First-principles data

We ran r2SCAN + spin-orbit coupling on ordered Bi2Se2.5S0.5 (C2/m, no. 12) (remark: The undoped crystal's own electrons and holes change the coefficient by 10 μV/K or more up to 10²⁰ per cm³ at 300 K, up to 10²¹ at 600 K and up to 10²¹ at 900 K, and the second set's often at heavier doping and lower temperature too. Those values, of which some even have their sign reversed, hang on the overlap, and on giving electrons and holes the same relaxation time. r2SCAN can close a real gap. HSE06 gives these bands a gap of 0.07 eV) and found that its Seebeck coefficient α (undoped, direction of maximum σ, T = 300 K) is -44 μV K⁻¹, its Seebeck coefficient α (undoped, direction of maximum σ, T = 600 K) is -79 μV K⁻¹, its Seebeck coefficient α (undoped, direction of maximum σ, T = 900 K) is -86 μV K⁻¹, its intrinsic thermopower along the second most conductive direction at 300 K is -15 μV K⁻¹, its intrinsic thermopower along the second most conductive direction at 600 K is -73 μV K⁻¹ and its intrinsic thermopower along the second most conductive direction at 900 K is -88 μV K⁻¹.

We ran HSE06 on NaCu2O2 (Pnma, no. 62) and found that its calculated smallest direct band-gap energy Eg,dir is 2.61 eV.

We ran r2SCAN on Zr3O3N2 (Cm, no. 8) (remark: without LO-TO splitting) and found that its highest Γ-point phonon frequency is 728 1/cm.

We ran r2SCAN+U on Y2NiRuO6 (P21/c) (at 300 K) and found that its frequency ω at which the normalized cumulative κL of 100 nm grains reaches 50% is 84 1/cm and its frequency ω at which the normalized cumulative κL of 100 nm grains reaches 90% is 253 1/cm.

When Ba3CrHf2O9 (C2/m, no. 12) is calculated with r2SCAN+U (remark: without LO-TO splitting), the highest Γ-point phonon frequency is 794 1/cm.

When Y5Sb4P (I4/mmm) is calculated with r2SCAN+rVV10, the band center ε_3p − EF of occupied P states is -2.40 eV.

When RbCrP2Se5S2 (C2, no. 5) is calculated with r2SCAN+rVV10 shifted to the HSE06 gap, the refractive index in the long-wavelength limit is 2.47, the electronic contribution to the dielectric constant is 6.09, the real refractive index (589 nm) is 2.71, the optical birefringence (λ → ∞) is 0.233, the birefringence at 589 nm is 0.354 and the optical absorption edge at 1 μm⁻¹ (direct transitions only) is 2.59 eV.

We ran r2SCAN+rVV10 on the (001) facet of RbSn2Br5 (I4/mcm, no. 140) (terminated by half a plane of Sn2Br over 2 Br) and found that its displacement of surface tin atoms away from the middle of the slab is -0.20 Å and its displacement of surface bromine atoms away from the middle of the slab is 0.71 Å.

When La4Mg3Co (P4/mmm, no. 123) is calculated with r2SCAN, the La 5d orbital occupancy per atom is 2.7, the band center ε_5d − EF of occupied La states is -1.29 eV, the La 4f orbital occupancy per atom is 0.1, the band center ε_4f − EF of occupied La states is -0.83 eV, the Co 3d orbital occupancy per atom is 7.7 and the band center ε_3d − EF of occupied Co states is -1.96 eV.

When AgGaSe2 (Ibam, no. 72) is calculated with LDA, the hole effective mass mh* harmonically averaged over directions is 0.867 m_0.

When Ba2ZnGeO (P21/m, no. 11) is calculated with r2SCAN+rVV10, the m*_DOS (electrons) is 1.7 m_0, the electron effective density of states (Nc) at 300 K is 5.4e+19 per cm³, the spacing of the two lowest CBs is 0.00 eV, the hole effective mass is 0.31 m_0, the hole DOS mass mdh is 1.2 m_0 and the valence band effective density of states Nv at 300 K is 3.1e+19 per cm³.

We ran r2SCAN on FeCoNiIr (Pmmm, no. 47) and found that its modulus of rigidity (G) is 91.9 GPa, its Young's modulus is 242 GPa, its Poisson's ratio ν is 0.32, its ρ_calc is 12.6 g/cm³, its bulk modulus of elasticity is 218 GPa and its A^U is 2.0.

We ran CHGNet 0.3.0 (machine-learned potential) on BaSnV2O8 (P-3m1) (on the lattice of BaTiV2O8) and found that its elastic modulus C11 is 96.57 GPa, its elastic modulus C12 is 60.49 GPa, its elastic modulus C13 is 35.35 GPa, its elastic modulus C33 is 73.37 GPa and its elastic modulus C44 is 0.53 GPa.

We ran r2SCAN on reedmergnerite (NaSi3BO8) and found that its elastic stiffness C11 is 229 GPa, its elastic stiffness C12 is 13.5 GPa, its elastic stiffness C13 is 50.7 GPa, its elastic stiffness C22 is 174 GPa, its elastic stiffness C23 is 45.8 GPa and its elastic stiffness C33 is 119 GPa.

We ran r2SCAN on Ca2GaSi3 (Fmmm, no. 69) and found that its ρ_calc is 3.12 g/cm³.

When Sb4Ta2O11 (P-1, no. 2) ((001)-plane biaxial strain: -1.5%) is calculated with r2SCAN (remark: doubtful: a label or description may not fit the structure that was computed), the maximum distance from Sb to its first-shell neighbors is 2.594 Å.